First-principles data

Crystal  Space group  System  Functional  Remark  Result
KAu  Fm-3m  -  r²SCAN  -  cell volume per atom 36.9 A^3/atom
K3Na3PbCl8  R-3m  -  r2SCAN+rVV10  -  Na NQCC (absolute value) 0.326 MHz; highest ν_NQR(Na) 0.168 MHz; electric field gradient Vzz at Pb 2.36 ×10²¹ V/m²; EFG asymmetry parameter η at the Pb site 0.00
cuprite Cu2O  -  nearest-neighbor Mg_Cu–H_i pair  HSE06  the host may rearrange around Mg_Cu–H_i(0)  net spin moment at charge 0 0 μB
SrNiScSe3  Cmcm  -  r²SCAN  -  density of states at the Fermi energy 0.25 per eV per atom